DFT results

1. AuGe3Te4 (space group Imm2): r²SCAN+rVV10 occupied Te 5s band center relative to the Fermi level -11.66 eV, 5p orbital population per Te atom (occupied states) 4.1, occupied Te 5p band center relative to the Fermi level -3.39 eV
2. Zr3C2Sb (space group P63/mmc): DFT (r2SCAN) occupied Sb 5p band center relative to the Fermi level -3.56 eV
3. Nb2PtSe2S4 (space group C2/m): r²SCAN+rVV10 occupied S 3p band center relative to the Fermi level -3.54 eV
4. Ag3As2Se4 (space group C2/c): DFT (r2SCAN) occupied Se 4p band center relative to the Fermi level -3.05 eV
5. AsSSn3Te (space group P2_1/m): r²SCAN+rVV10 occupied As 4p band center relative to the Fermi level -3.02 eV, 5s orbital population per Te atom (occupied states) 1.8, occupied Te 5s band center relative to the Fermi level -11.41 eV, 5p orbital population per Te atom (occupied states) 4.3, occupied Te 5p band center relative to the Fermi level -2.95 eV, 3p orbital population per S atom (occupied states) 4.6
6. C6Cl3Gd5 (space group C2/m): DFT (r2SCAN) occupied Cl 3p band center relative to the Fermi level -5.61 eV
7. CrHf3Te8 (space group R-3m): r²SCAN+rVV10 occupied Te 5p band center relative to the Fermi level -2.38 eV
8. PtUSe4 (space group P2/m): r²SCAN+rVV10 occupied Se 4p band center relative to the Fermi level -3.30 eV